First-principles data

AgPdRhO4 (Imma) by HSE06 + SOC -> undoped carriers of each sign (600 K) 2.3e+15 per cm³, undoped carriers of each sign (900 K) 2.9e+17 per cm³
Ag2TlBiCl6 (R3), neutral Ag vacancy (site 2 of 2), 30-atom host supercell by DFT-PBEsol (remark: doubtful) -> net spin moment of the cell 0.332 μB, largest spin moment on one atom 0.043 μB
CsCl-type IrAl(211) surface by DFT-PBEsol -> surface energy 2.41 J/m²
V6FeRh (Cmmm) by DFT-r2SCAN -> unscreened plasma energy of free electrons 4.53 eV, least unscreened plasma energy over polarisations 4.41 eV, lowest plasmon 10.45 eV, plasmonic quality −ε1/ε2 at 633 nm 0.29, sunlight absorbed by an opaque piece 34 %, daylight through a 10 nm film 16 %
Sr6MgW4O18 (P1) by r2SCAN+U -> electron effective mass 23.00 electron masses
amorphous Ga0.94Hf0.06O1.53 by r2SCAN+rVV10 (remark: a learned potential made the glass) -> density 5.63 g/cm³
NbMnNi14 (P4/mmm) by DFT-r2SCAN -> magnetisation 0.73 T, spin polarisation at Fermi level -67 %
Tl2AgAl3Si3O12 (Cc) by DFT-r2SCAN -> bulk modulus 30 GPa
TiMn2B2 (I4/mmm) by DFT-r2SCAN -> reflectance (450 nm) 56 %, reflectance (550 nm) 58 %, reflectance (633 nm) 54 %, reflectance (650 nm) 54 %
BeZnSeTe (Pmm2), -2% equibiaxial strain in (010) by MACE-MPA-0 (machine-learned potential) -> volume 22.6 Å³ per atom
NaCaVF6 (P4_2nm) by r2SCAN+U -> Curie Weiss temperature 0.032 K
La2PdTe (R-3m) by DFT-r2SCAN -> density 6.748 g/cm³, mean distance to the nearest neighbour 3.093 Å, lattice constant a 4.327 Å, lattice constant c 23.31 Å, mean distance from the Pd site to its 6 nearest neighbours 3.016 Å